Simulation summary

Calculations on CrIrTe (space group #63) with r2SCAN+rVV10 yield an exfoliation energy of 25.0 meV Å⁻², an exfoliation energy of 61 meV per atom, a single-layer electronic density of states at the Fermi energy of 0.37 per eV per atom, a single-layer work function Φ of 4.79 eV and a monolayer thickness t (top to bottom atomic plane) of 5.52 Å.
Calculations on SiAs (silicon arsenide) (space group #36) with r2SCAN+rVV10 yield an exfoliation energy of 16.6 meV Å⁻², an exfoliation energy of 54 meV per atom, a monolayer ionization energy of 5.72 eV and a 1L electron affinity of 3.70 eV.